Computed values

With r2SCAN, we obtain for Sc2Si2O7 [P2_1/m] a volume of the unit cell (Z = 2) of 246.5 Å³ and a volume per atom of 11.20 Å³.

Calculations on manganese nickel nitride (MnNi3N) [Pm-3m] with r2SCAN yield a volume of the unit cell (5 atoms) of 53.10 Å³.